First-principles data

At the r2SCAN + SOC level, electrons in LiMgN (Pnma) shows an absolute Seebeck coefficient S(T = 600 K) at doping level N = 1e+18 cm⁻³ of -574 μV/K, an absolute Seebeck coefficient S(T = 600 K) at doping level N = 1e+19 cm⁻³ of -377 μV/K, an absolute Seebeck coefficient S(T = 600 K) at doping level N = 1e+20 cm⁻³ of -191 μV/K and an absolute Seebeck coefficient S(T = 600 K) at doping level N = 1e+21 cm⁻³ of -59 μV/K.

At the HSE03+SOC level, Ti6ZrMoC4 (R3m) shows a cell volume per atom of 13.4 Å³ per atom.

According to DFT-r2SCAN, Y4PdZn2Al (R-3m) has a bare conduction-electron plasma energy Ep of 3.50 eV, an unscreened plasma energy (minimum over polarisation directions) of 3.34 eV, a lowest plasmon energy ħω_pl of 12.56 eV, a solar absorptance of an opaque sample of 46 %, a luminous transmittance of a 10 nm thick film of 29 % and a width of the hyperbolic region of 0.00 eV.

At the DFT (LDA) level, a S_N center (site 3 of 3) in Ti2Nb2CN3 (P4mm) (1 in 12) (remark: doubtful: it includes the strain energy of another functional's geometry) shows a substitutional energy of 3.78 eV.

According to r2SCAN+SOC, ordered ZrSi1.75Ge0.25 (Cm) has a formation energy from the elements of -0.65 eV per atom.

According to DFT-r2SCAN, CaAcAl3O7 (P21) has a DOS effective mass md* of the conduction band of 0.44 m₀, an effective density of states for electrons at T = 300 K of 7.3e+18 per cm³, an E_CB2 − E_CB1 of 1.12 eV, a hole effective mass of 8.3 m₀, a density-of-states mass md* for holes of 6.7 m₀ and a VB effective density of states at 300 K of 4.4e+20 per cm³.

At the DFT-r2SCAN level, YZrAu2 (Amm2) shows an EFG Vzz (Y) of 3.71 ×10²¹ V/m², an EFG asymmetry parameter η at the Y site of 0.02 and an EFG asymmetry parameter η at the Zr site of 0.85.

According to DFT-r2SCAN, TiGeAs (P4/nmm) has a real permittivity ε′ at 633 nm of 18 and an imaginary part of the dielectric constant at a wavelength of 633 nm of 19.